First-principles data

Se (selenium) in C2221 | HSE06 with spin–orbit coupling | undoped conductivity over relaxation time (a, 900 K): 6.2e-05 ×10¹⁸ per Ω m s | undoped conductivity over relaxation time (b, 900 K): 3.7e-05 ×10¹⁸ per Ω m s | undoped conductivity over relaxation time (c, 900 K): 6.4e-05 ×10¹⁸ per Ω m s
BiCmS3 in Pnma | r²SCAN | mean Bader charge (Bi): 1.38 e | mean Bader charge (Cm): 1.84 e | mean Bader charge (S): -1.07 e
zinc-blende ZnTe | r2SCAN+rVV10 | highest phonon frequency: 207 cm-1 | highest longitudinal phonon frequency at gamma: 207 cm-1 | mean phonon frequency: 129 cm-1 | Debye temperature of the mean phonon frequency: 247 K | widest phonon gap: 19 cm-1 | zero point energy: 24.0 meV/atom [experiment: zone-centre LO phonon = 205 cm⁻¹ (zincblende), Debye temperature = 223 K]
PtCo in Pmma | HSEsol (remark: doubtful: the run may have ended in a false, metastable or unconverged electronic or spin state) | lowest optical phonon at the zone centre (negative if imaginary): -157.3 cm⁻¹
AlSrSiN3 in P21 | r²SCAN | powder d: 2.17 pm/V | largest d with pump and harmonic polarised alike: 4.56 pm/V | Miller ratio: 0.048 pm/V
In3BN2P2 in P-4m2 | r²SCAN | volume: 17 Å³/atom
AlZnAu4 in C2/c | r²SCAN | nearest neighbours (Au–Al): 2.57 Å | nearest neighbours (Au–Zn): 2.63 Å
Zn2CaSb2 in P-3m1, Ca on the Zn site (Ca(Zn)), in the growth that favours it most | r2SCAN+rVV10 with HSE06 band edges | formation energy with Fermi level in mid gap: 1.08 eV
ZnSe2 in Fm-3m | LDA | density of states within about 0.4 eV of the Fermi level: 0.574 states/eV per atom
Cu2BaTe2 in I4/mmm | r2SCAN+rVV10 | formation energy: -0.8 eV/atom
C2H6Ag2N12 in C2/c, holes | r2SCAN with spin–orbit coupling (remark: The undoped crystal's own electrons and holes change the coefficient by 10 μV/K or more up to 10¹⁸ per cm³ at 600 K and up to 10¹⁹ at 900 K, and the second set's often at heavier doping and lower temperature too. Those values hang on the gap, and on giving electrons and holes the same relaxation time. r2SCAN usually makes a gap too narrow. HSE06 gives these bands a gap of 1.70 eV) | Seebeck coefficient at 300 K (doping 1e+18 per cm³): 562 μV/K | Seebeck coefficient at 300 K (doping 1e+19 per cm³): 365 μV/K | Seebeck coefficient at 300 K (doping 1e+20 per cm³): 174 μV/K
GaNb3Si in Cmmm | r²SCAN | volume: 16 Å³/atom
Er3CuSnS7 in P63, Mg on Er's site | r2SCAN with HSE06 band edges (remark: further charges may be stable) | unpaired electrons outside 4f shells (charge 0): 1 | unpaired electrons outside 4f shells (charge -1): 0.00
BaGa2O3S in Imm2, (100) surface, ending in Ba2O2 over Ga2S, from the bulk band edges | HSE06 | surface electron affinity: 0.8 eV
Al8Zn3Sr3 in Immm | r²SCAN | bulk modulus: 55 GPa
Sc2Pd2O7 in Fd-3m | r2SCAN shifted to the HSE06 gap | onset of direct absorption at 10 per μm: 3.30 eV | direct absorption at 589 nm: 0.00 per μm | efficiency of an ideal solar cell 0.5 μm thick by direct absorption: 3.7 %
cubic BaTiO3 in Pm-3m, at 12 GPa | optB88-vdW | calculated smallest direct gap: 1.946 eV [experiment: BaTiO3 (Pm-3m) at ambient pressure: band gap = 3.41 eV (thermal gap from high-temperature equilibrium conductivity (above 600 C), conductivity minimum vs PO2)]
SrPdAuAg in I-4m2 | r²SCAN | density: 10.03 g/cm³ | mean distance to the nearest neighbour: 3.066 Å | lattice constant a: 4.393 Å | lattice constant c: 8.556 Å | mean distance from the Sr site to its 12 nearest neighbours: 3.080 Å
6H-Ru2NdBa3O9 | r²SCAN | electrons per atom (filled shells, Ba 5p): 5.9 | band centre from the valence band top (filled shells, Ba 5p): -12.25 eV | electrons per atom (filled shells, Nd 5d): 1.4 | band centre from the valence band top (filled shells, Nd 5d): -3.72 eV | electrons per atom (filled shells, Ru 4d): 5.7 | band centre from the valence band top (filled shells, Ru 4d): -4.31 eV
SnMgBaAs2 in Cmc21 | r2SCAN+rVV10 | bulk over shear modulus: 2.05 | longitudinal sound speed: 3.65 km/s | transverse sound speed: 1.98 km/s | mean sound speed: 2.21 km/s | Debye temperature: 212 K | minimum lattice thermal conductivity: 0.44 W/(m K)
Sc3LaAs4 in Cmmm | HSE06 (remark: doubtful: it includes the strain energy of another functional's geometry) | formation energy: -1.6 eV/atom
V2SrO5 in Pmmn | spin-polarised G0W0@HSE06 (with PBEsol+U's spin-orbit coupling added) | splitting of the conduction edge between the spins by G0W0 from HSE06 with spin-orbit coupling: 0.00 eV | band gap by G0W0 from HSE06 with spin-orbit coupling: 3.95 eV | margin from the conduction edge up to the lowest empty d level by G0W0 from HSE06 with spin-orbit coupling: 0.00 eV
LiP in P21/c | r²SCAN | gap slope with pressure: -40.9 meV/GPa | calculated gap slope with log volume: 1.74 eV | calculated least direct gap slope with log volume: 0.94 eV | hydrostatic bulk modulus: 42.4 GPa
MoSnGaO6 in P42nm | r2SCAN+U | Neel temperature: 38 K | mean field temperature: 50 K | Curie Weiss temperature: -52 K | magnon bandwidth: 26 meV | fastest magnon speed: 19 km/s | slowest magnon speed: 9.0 km/s